formula & space group & functional & remark & result \\
\hline
monoclinic Mn-Co-Pt compound MnCo$_2$Pt$_8$ & C2/m & r²SCAN & - & volume of the unit cell 321.4 Å³; number of atoms in the cell 22 \\
Cd2Hg2SSe3 & P3m1 & PBEsol & - & unit cell volume 220.9 Å³; number of atoms in the cell 8; volume per atom 27.61 Å³ \\
orthorhombic Ta-Ag compound Ta$_5$Ag$_3$ & Cmm2 & PBEsol & - & conventional cell volume (Z = 2) 276.1 Å³ \\
rhombohedral PdO$_2$ (palladium dioxide) & R$\bar{3}$m & r²SCAN+rVV10 & - & cell volume V (hexagonal axes) 102.6 Å³; number of formula units Z 3; volume per atom 11.40 Å³ \\
triclinic La$_3$YSi$_4$O$_{13}$ & P$\bar{1}$ & r²SCAN & - & volume of the unit cell 566.6 Å³; number of formula units Z 2 \\
cubic hafnium vanadium nitride (Hf$_3$VN$_4$) & Pm$\bar{3}$m & PBEsol & doubtful & cell volume 86.05 Å³; number of atoms in the cell 8 \\
monoclinic ZrSe$_2$ (zirconium diselenide) & P2$_1$/m & GFN1-xTB (tight binding) & doubtful: it relaxed to a cell whose proportions differ from the given one's by over 8% & cell volume V 139.3 Å³; number of atoms in the cell 6; volume per atom 23.21 Å³ \\
tetragonal SnSe (tin selenide) & P4/nmm & rev-vdW-DF2 & - & volume of the unit cell 110.1 Å³; number of formula units Z 2 \\
tetragonal lanthanum tin oxide (La$_2$SnO$_2$) & I4/mmm & r²SCAN & - & cell volume 239.4 Å³; number of atoms in the cell 10 \\
monoclinic Ba-Ag-In compound Ba$_2$AgIn$_2$ & C2/m & PBEsol & - & unit-cell volume 621.3 Å³; number of formula units Z 4 \\
baddeleyite-type titanium dioxide & P2$_1$/c & r²SCAN+D3(BJ) & - & volume of the conventional unit cell 114.7 Å³; number of formula units Z 4; volume per atom 9.562 Å³ \\
rhombohedral Sb$_2$Se$_2$Te & R$\bar{3}$m & LDA & - & volume of the conventional unit cell (hexagonal axes) 407.0 Å³; number of formula units Z 3 \\
Hf4Ti3IrSi8 & Pm & r²SCAN & - & unit-cell volume (16 atoms) 250.6 Å³; volume per atom 15.66 Å³ \\
InGa2AlP4 & P3m1 & PET-MAD-S 1.6 (machine-learned potential) & - & unit-cell volume 173.1 Å³; number of atoms in the cell 8; volume per atom 21.64 Å³ \\
tetragonal Zr$_5$BN$_4$ & I4/m & r²SCAN & - & conventional cell volume (20 atoms) 250.8 Å³ \\
tetragonal Nb$_5$Ge$_2$As & I4/mcm & r²SCAN & - & unit cell volume 535.0 Å³; number of formula units Z 4 \\
tetragonal BaZnSbF & P4/nmm & r²SCAN & - & unit cell volume 193.5 Å³; number of atoms in the cell 8 \\
TlSr11Te12O48 & P2 & r²SCAN & - & volume of the unit cell 2212 Å³; number of atoms in the cell 144 \\
α-osmium tetraphosphide & P2$_1$/c & LDA & - & cell volume V (Z = 2) 150.6 Å³ \\
cubic Hg-Y compound HgY & Pm$\bar{3}$m & LDA & - & unit cell volume 47.63 Å³; number of atoms in the cell 2; volume per atom 23.82 Å³ \\
monoclinic In$_2$NpI$_4$Br$_2$ & C2/m & r²SCAN+U & - & conventional cell volume 779.4 Å³; number of formula units Z 2; volume per atom 43.30 Å³ \\
Ru3Pt2 & R3m & r²SCAN & - & volume of the conventional unit cell (hexagonal axes, 15 atoms) 213.8 Å³ \\
monoclinic Hf$_2$TiGeO$_8$ & P2/m & PBEsol & - & unit cell volume 133.6 Å³; number of formula units Z 1; volume per atom 11.13 Å³ \\
monoclinic rhenium molybdenum platinum telluride (ReMo$_2$PtTe$_8$) & P2/m & r²SCAN+rVV10 & - & unit-cell volume (Z = 1) 309.1 Å³ \\
triclinic Pt-Cu compound PtCu$_6$ & P$\bar{1}$ & MACE-MPA-0 (machine-learned potential) & - & volume of the unit cell 88.52 Å³; number of formula units Z 1; volume per atom 12.65 Å³ \\
rhombohedral calcium yttrium nitride (Ca$_2$YN$_2$) & R$\bar{3}$m & r²SCAN+rVV10 & - & unit cell volume (hexagonal axes) 296.6 Å³; number of formula units Z 3 \\
ZnIn2Ga2O7 & P-6m2 & r²SCAN & - & unit cell volume 278.2 Å³; number of formula units Z 2 \\
tetragonal barium zirconium lead oxide (Ba$_2$ZrPbO$_6$) & I4/m & SevenNet-0 (machine-learned potential) & - & volume of the conventional unit cell 317.0 Å³; number of atoms in the cell 20; volume per atom 15.85 Å³ \\
cubic Ti-Rh-Cu-Sn compound TiRhCuSn & F$\bar{4}$3m & BEEF-vdW & - & volume of the conventional unit cell 254.5 Å³; number of atoms in the cell 16 \\
Ta3Nb7Pd16 & Pmmm & r²SCAN & - & unit cell volume 411.8 Å³; number of atoms in the cell 26; volume per atom 15.84 Å³ \\
rhombohedral CdSb$_2$Se$_2$S$_2$ & R$\bar{3}$m & r²SCAN+rVV10 & - & unit cell volume (hexagonal axes) 514.3 Å³; number of atoms in the cell 21 \\
ferroelectric lithium tantalate & R3c & PET-MAD-S 1.6 (machine-learned potential) & - & unit cell volume (hexagonal axes, 30 atoms) 314.2 Å³ \\